Simulation summary

Q: What does r2SCAN give for trigonal RbHgGaF6 (#149)?
A: The lowest optical-branch frequency at the BZ center (negative for an imaginary mode) is 35.37 cm^-1.

Q: What does vdW-DF3-opt2 give for Ba2LiAuAs2 (P-6m2) (-2% biaxial strain in the (10-10) plane)?
A: The near-Fermi-level density of states (DOS, window half-width ≈ 0.2 eV) is 0.021 states/eV per atom.

Task: estimate the HISS result for tetragonal BaNbAs (#129).
Answer: near-Fermi-level density of states (DOS, window half-width ≈ 0.4 eV) 0.328 states/eV per atom

Task: estimate the r2SCAN result for IrCu5Zn6 (Cmmm).
Answer: heat of formation -0.13 eV per atom

Q: What does r2SCAN give for cubic CaPt4Ag (#216)?
A: The elastic constant C11 is 235 GPa, the elastic constant C12 is 130 GPa and the elastic constant C44 is 83.4 GPa.

Q: What does r2SCAN+D4 give for trigonal ZrTa2 (#164)?
A: The shear modulus G is 41 GPa and the elastic modulus is 113 GPa.

Task: estimate the r2SCAN+U result for SrMg14FeO16 (Pmmm) (at 300 K).
Answer: a-axis lattice thermal conductivity 2.6 W/mK, b-direction phonon thermal conductivity kph 3.7 W/mK and LTC along the c-axis 2.4 W/mK

Task: estimate the r2SCAN + SOC result for holes in CoSb3 (Im-3) (remark: The undoped crystal's own electrons and holes change the coefficient by 10 μV/K or more up to 10¹⁸ per cm³ at 600 K and up to 10¹⁹ at 900 K, and the second set's often at heavier doping and lower temperature too. Those values hang on the gap, and on giving electrons and holes the same relaxation time. HSE06 gives these bands a gap of 0.65 eV).
Answer: thermopower at room temperature for a doping level of 1e+18 cm⁻³ 216 μV K⁻¹, thermopower at room temperature for a doping level of 1e+19 cm⁻³ 80 μV K⁻¹, thermopower at room temperature for a doping level of 1e+20 cm⁻³ 83 μV K⁻¹ and thermopower at room temperature for a doping level of 1e+21 cm⁻³ 50 μV K⁻¹

Task: estimate the r2SCAN result for cubic SrAu4Sn (#216).
Answer: mean Bader charge on strontium atoms 1.43 e, mean Bader charge on gold atoms -0.39 e and mean Bader charge on tin atoms 0.15 e

Q: What does r2SCAN give for tetragonal CaTi4Ir5 (#123)?
A: The calcium electric field gradient (Vzz) is -4.78 ×10²¹ V/m², the Ca-site field-gradient asymmetry parameter is 0.00, the magnitude of the Ca quadrupole coupling constant is 4.71 MHz and the highest nuclear quadrupole resonance frequency of calcium is 1.01 MHz.

Q: What does r2SCAN+rVV10 give for Sr3BiP (Pnma)?
A: The minimum strontium–phosphorus bond distance d_min is 2.96 Å and the minimum strontium–bismuth bond distance d_min is 3.37 Å.

Task: estimate the r2SCAN result for FeCo4Ga (P3m1).
Answer: volumetric mass density 8.74 g/cc, energy relative to competing phases 36 meV atom⁻¹, E_coh 4.54 eV per atom and total DOS at the Fermi energy 0.68 per eV per atom

Task: estimate the r2SCAN result for Li2ThS3 (C2/m).
Answer: average volume of lithium atoms by Bader partitioning 4.1 Å^3, average volume of thorium atoms by Bader partitioning 20.3 Å^3 and average volume of sulfur atoms by Bader partitioning 33.3 Å^3

Q: What does r2SCAN+rVV10 give for monoclinic C14H18Br2N2O2 (#14)?
A: The E_hull is 199 meV atom⁻¹, the E_coh is 4.64 eV per atom and the volumetric mass density is 1.76 g/cc.

Q: What does LDA give for orthorhombic Y6Zn3Al2Ga (#71)?
A: The calculated energy band gap is 0.00 eV.

Task: estimate the r2SCAN result for tetragonal ErMn12 (#119) (remark: 4f moments left out).
Answer: slope of ln(magnetic moment) vs. ln(volume) 0.73 and B 67.3 GPa

Task: estimate the r2SCAN result for tetragonal Ca2Ag2Zn (#127).
Answer: plasma energy 5.32 eV, Fermi-surface rms average of vF 7.11 ×10⁵ m/s, product of electrical resistivity ρ and carrier mean free path λ 13.9 ×10⁻¹⁶ Ω m², plasma frequency along the direction where it is lowest 5.27 eV, maximum plasma frequency 5.34 eV and resistivity × MFP along the best axis 13.9 ×10⁻¹⁶ Ω m²

Task: estimate the r2SCAN result for trigonal BaGeIrO6 (#149).
Answer: E_hull 22 meV atom⁻¹, E_coh 5.05 eV per atom, volumetric mass density 6.30 g/cc and formation energy per atom including spin-orbit coupling -1.714 eV per atom

Q: What does r2SCAN + SOC give for C5H6ClN3 (P21/c)?
A: The spin splitting of the valence band is 0.00 meV, the linear spin-splitting coefficient for holes is 0.00 eV Å, the SOC-induced conduction-band spin splitting is 0.00 meV and the linear spin-splitting coefficient of the conduction band is 0.00 eV Å.

Q: What does r2SCAN give for amorphous Fe67Zr20B13 (remark: a learned potential made the glass)?
A: The specific mass is 7.18 g/cc.

Q: What does r2SCAN + SOC give for electrons in Dy3InC (Pm-3m) (remark: The undoped crystal's own electrons and holes change the coefficient by 10 μV/K or more up to 10²⁰ per cm³ at 300 K, up to 10²⁰ at 600 K and up to 10²¹ at 900 K, and the second set's often at heavier doping and lower temperature too. Those values hang on the overlap, and on giving electrons and holes the same relaxation time. r2SCAN can close a real gap. In the DFT code and without spin-orbit coupling, HSE06 gives these bands no gap)?
A: The thermopower at 600 K for a doping level of 1e+18 cm⁻³ is -33 μV K⁻¹, the thermopower at 600 K for a doping level of 1e+19 cm⁻³ is -36 μV K⁻¹, the thermopower at 600 K for a doping level of 1e+20 cm⁻³ is -59 μV K⁻¹ and the thermopower at 600 K for a doping level of 1e+21 cm⁻³ is -69 μV K⁻¹.

Q: What does r2SCAN+rVV10 give for monoclinic ZnMnIn4S8 (#8)?
A: The shear modulus G is 20 GPa and the elastic modulus is 51 GPa.

Task: estimate the r2SCAN result for tetragonal HoRh2Ge2 (#139).
Answer: absorption cross section per unit volume of a small sphere in water from 400 to 700 nm 20 μm²/μm³ and absorption cross section per unit volume of a small sphere in water from 700 to 1350 nm 5.3 μm²/μm³

Q: What does r2SCAN+rVV10 give for BaSrNi3 (P3m1)?
A: The bare Drude plasma energy is 2.90 eV, the smallest eigenvalue of the unscreened plasma frequency tensor is 2.17 eV, the lowest plasmon energy is 6.78 eV, the −ε1/ε2 at 633 nm is 0.22, the total solar absorptance of an opaque surface is 44 % and the daylight transmittance of a 10 nm film is 41 %.

Task: estimate the r2SCAN + SOC result for SrCaGaGeN (P21/m) (remark: The undoped crystal's own electrons and holes change the coefficient by 10 μV/K or more up to 10¹⁸ per cm³ at 300 K, up to 10¹⁹ at 600 K and up to 10²⁰ at 900 K, and the second set's often at heavier doping and lower temperature too. Those values hang on the gap, and on giving electrons and holes the same relaxation time. r2SCAN usually makes a gap too narrow. HSE06 gives these bands a gap of 0.49 eV).
Answer: intrinsic Seebeck coefficient along the direction of highest electrical conductivity at room temperature 279 μV K⁻¹, intrinsic Seebeck coefficient along the direction of highest electrical conductivity at 600 K 186 μV K⁻¹, intrinsic Seebeck coefficient along the direction of highest electrical conductivity at 900 K 158 μV K⁻¹, intrinsic S at room temperature along the principal axis with the second-largest σ -283 μV K⁻¹, intrinsic S at T = 600 K along the principal axis with the second-largest σ -204 μV K⁻¹ and intrinsic S at T = 900 K along the principal axis with the second-largest σ -172 μV K⁻¹

Task: estimate the r2SCAN+rVV10 result for triclinic C6H6N4O3Pb (#2).
Answer: mean Bader charge on lead atoms 1.46 e, mean Bader charge on carbon atoms 0.45 e, mean Bader charge on oxygen atoms -1.26 e, mean Bader charge on nitrogen atoms -0.52 e and mean Bader charge on hydrogen atoms 0.28 e

Task: estimate the r2SCAN result for V2Ni21B6 (Fm-3m).
Answer: minimum nickel–boron bond distance d_min 2.04 Å, minimum Ni–Ni interatomic distance 2.34 Å and minimum vanadium–nickel bond distance d_min 2.35 Å

Task: estimate the r2SCAN result for orthorhombic LaCu2Au (#63).
Answer: mean Bader charge on lanthanum atoms 1.55 e, mean Bader charge on copper atoms -0.27 e and mean Bader charge on gold atoms -1.01 e

Q: What does r2SCAN give for the monoclinic CaV4O8(001) surface (#8) (outermost layer a half layer of O, subsurface V, O, O and O)?
A: The workfunction is 4.75 eV.

Task: estimate the r2SCAN+rVV10 result for triclinic C10H14N2O5 (#1).
Answer: heat of formation -0.41 eV per atom

Q: What does vdW-DF2 give for rhombohedral LiLuS2 (#166)?
A: The K0 is 49 GPa.

Q: What does r2SCAN with HSE06 band edges give for a native Bi interstitial in alpha-Bi2Ti4O11 (in the growth regime where the defect forms most readily) (remark: further charges may be stable)?
A: The formation energy in the +4 charge state with the Fermi level at the valence band maximum is -4.57 eV, the formation energy in the +3 charge state with the Fermi level at the valence band maximum is -3.82 eV and the formation energy in the +1 charge state with the Fermi level at the valence band maximum is 2.46 eV.